Simulation summary

1. Ag₄MnTe₄ [I4̄2m]: r2SCAN+rVV10 average Bader charge of Ag 0.10 e, average Bader charge of Mn 0.95 e, average Bader charge of Te -0.34 e
2. SrBiOsO₆ [P3̄1c]: r2SCAN average Bader charge of Sr 1.70 e, average Bader charge of Bi 2.14 e, average Bader charge of Os 2.65 e, average Bader charge of O -1.08 e
3. Cs2CdPH [P21/m]: r2SCAN+rVV10 average Bader charge of Cs 0.73 e, average Bader charge of Cd 0.38 e, average Bader charge of P -1.29 e, average Bader charge of H -0.55 e
4. Sr3Pt4Zn4 [Immm]: r2SCAN average Bader charge of Sr 1.42 e, average Bader charge of Pt -1.29 e, average Bader charge of Zn 0.22 e
5. CsZn2(BO3)F2 [R32]: r2SCAN average Bader charge of Cs 0.93 e, average Bader charge of Zn 1.38 e, average Bader charge of B 2.42 e, average Bader charge of O -1.50 e, average Bader charge of F -0.81 e
6. La₂Ir₄AlSi₃ [P4̄m2]: r2SCAN average Bader charge of La 1.61 e, average Bader charge of Ir -1.86 e, average Bader charge of Al 1.94 e, average Bader charge of Si 0.76 e
7. HfZrCTe [R3m]: r2SCAN average Bader charge of Hf 1.78 e, average Bader charge of Zr 1.57 e, average Bader charge of C -2.23 e, average Bader charge of Te -1.12 e
8. CaTi₂O₂(PO₄)₂ [Fdd2]: r2SCAN average Bader charge of Ca 1.70 e, average Bader charge of Ti 2.36 e, average Bader charge of P 3.89 e, average Bader charge of O -1.42 e
9. UPd₅Al₂ [I4/mmm]: r2SCAN average Bader charge of U 1.58 e, average Bader charge of Pd -1.08 e, average Bader charge of Al 1.91 e
10. C3H12BiCl3N6S3 [Cc]: r2SCAN+rVV10 average Bader charge of Bi 1.56 e, average Bader charge of C 1.10 e, average Bader charge of N -1.30 e, average Bader charge of H 0.48 e, average Bader charge of S -0.23 e, average Bader charge of Cl -0.71 e
11. Zn(NO₃)₂ [Pa3̄]: r2SCAN average Bader charge of Zn 1.47 e, average Bader charge of N 0.93 e, average Bader charge of O -0.55 e
12. Al8SiO14 [Pmc21]: r2SCAN average Bader charge of Al 2.58 e, average Bader charge of Si 3.32 e, average Bader charge of O -1.71 e
13. Ti4PdAl [P4/mmm]: r2SCAN average Bader charge of Pd -1.52 e, average Bader charge of Al -1.00 e
14. ScTa2Co9 [R-3m]: r2SCAN average Bader charge of Sc 1.61 e, average Bader charge of Ta 0.96 e, average Bader charge of Co -0.39 e
15. FeCo₄Ga [C2/m]: r2SCAN average Bader charge of Fe 0.29 e, average Bader charge of Co -0.11 e, average Bader charge of Ga 0.16 e
16. C₁₃H₁₀BrN₃O₃ [P1̄]: r2SCAN+rVV10 average Bader charge of C 0.48 e, average Bader charge of H 0.13 e, average Bader charge of O -1.20 e, average Bader charge of N -1.30 e, average Bader charge of Br -0.02 e
17. Mg5ZrPd6 [Immm]: r2SCAN average Bader charge of Mg 1.58 e, average Bader charge of Zr 1.66 e, average Bader charge of Pd -1.59 e
18. GdTaO₄ [P2/c]: r2SCAN average Bader charge of Gd 2.23 e, average Bader charge of Ta 2.97 e, average Bader charge of O -1.30 e
19. Cu₃Pt₃S₈ [R3̄m]: r2SCAN average Bader charge of Cu 0.61 e, average Bader charge of Pt 0.55 e, average Bader charge of S -0.43 e
20. Pd₄Au₅In [P1̄]: r2SCAN average Bader charge of Pd -0.04 e, average Bader charge of Au -0.15 e, average Bader charge of In 0.93 e
21. SrY2IrO6 [P21/c]: r2SCAN average Bader charge of Sr 1.57 e, average Bader charge of Y 2.22 e, average Bader charge of Ir 1.74 e, average Bader charge of O -1.29 e
22. Ni2PdCu6 [P-6m2]: r2SCAN average Bader charge of Ni -0.05 e, average Bader charge of Pd -0.18 e, average Bader charge of Cu 0.05 e
23. ZnBe₃O₄ [I4̄2m]: r2SCAN average Bader charge of Zn 1.27 e, average Bader charge of Be 1.76 e, average Bader charge of O -1.64 e
24. Sc₄CuGaAl₂ [R3̄m]: r2SCAN average Bader charge of Sc 1.38 e, average Bader charge of Cu -1.31 e, average Bader charge of Ga -1.48 e, average Bader charge of Al -1.37 e